Ca2N2F (C2/c, #15) / r2SCAN / interband ε2 at 3 eV: 1.2 / interband ε2 at 5 eV: 2.4
C12H32Cl2CuN4O8 (P-1, #2) / r2SCAN+rVV10 / nitrogen 2p occupation number per atom: 3.8 / DOS-weighted average of E − E_VBM over occupied N 2p states: -5.95 eV / hydrogen 1s occupation number per atom: 0.7 / DOS-weighted average of E − E_VBM over occupied H 1s states: -5.82 eV / copper 3d occupation number per atom: 9.4 / DOS-weighted average of E − E_VBM over occupied Cu 3d states: -2.55 eV
CaAl3Si (I4mm) / r2SCAN / ρλ product along the least favorable axis: 24.3 ×10⁻¹⁶ Ω m²
K2In2BiSb (P4/nmm, #129), wavelength: 1550, thickness: 10 / PBEsol, for the best-conducting or the mean polarisation (remark: above a zero of ε1 at 1.02 eV that is too damped to count) / lowest plasmon energy for the most conductive or the average polarisation: 9.83 eV
clinopyroxene SrMnGe2O6 / r2SCAN+U / energy above the ground-state hull: 0.0 meV/atom / density: 4.87 g/cm³
ZnSbF5 (Cc) / r2SCAN / incompressibility: 18 GPa
Tl15Sr16AuBr32Cl16 (P1, #1) / HSE06 / theoretical band gap Eg: 4.41 eV
K4PbU3O12 (Im-3m) / r2SCAN / energy separation between the two highest valence bands: 0.59 eV
LuRh0.25Ni0.75O3 (Pnma, #62), random alloy / r2SCAN+U / mean absolute spin magnetic moment within Ni atomic spheres: 1.33 Bohr magnetons / mean absolute spin magnetic moment within Rh atomic spheres: 0.46 Bohr magnetons
ThAu2 (P6/mmm, #191) / r2SCAN / reflectivity (450 nm): 39 % / reflectivity (550 nm): 59 % / reflectivity (633 nm): 63 % / reflectivity (650 nm): 64 %
WPt4 (I4/m, #87), (110)-plane biaxial strain: +1.2% / PBEsol / theoretical band gap Eg: 0.00 eV
PdPtZn2 (I4/mmm, #139) / BEEF-vdW / formation energy per atom: -0.57 eV per atom
YAg2Zn3 (P6/mmm, #191) / r2SCAN / mean Bader atomic volume of yttrium: 16.9 Å³ / mean Bader atomic volume of silver: 20.0 Å³ / mean Bader atomic volume of zinc: 16.9 Å³
ZrPtS2Se2 (P3m1) / LDA / formation energy per atom: -0.98 eV per atom
Sc5Pt4Sn (P4/mmm, #123) / r2SCAN / mean atomic volume: 18.8 A^3/atom
TiMo2C2 (Cmcm, #63) / linear response in r2SCAN / electron-phonon coupling constant λ: 1.27